* orthorhombic La₂TcN₃ (space group Immm): r2SCAN bulk elastic modulus 161 GPa
* ScAlN₂ (110) [Pmc2₁] [wurtzite (10-10)] contacted by Os (10-11) [P6₃/mmc]: r2SCAN+rVV10 with HSE06 band edges (remark: this method failed a lab check: a barrier's change between two metals on one substrate) barrier height ΦBn 2.16 eV, barrier height ΦBp 2.05 eV
* trigonal Rb₃ICl₂ (space group P-3m1): r2SCAN+rVV10 nearest-neighbour Rb–Cl distance 3.30 angstrom, nearest-neighbour Rb–I distance 3.59 angstrom
* orthorhombic ZrCrB₄ (space group Pbam): r2SCAN modulus of rigidity 221 GPa, E 511 GPa, Poisson ratio (ν) 0.16, calculated density 5.70 g/cm^3, incompressibility K 246 GPa, elastic anisotropy (universal index) 0.07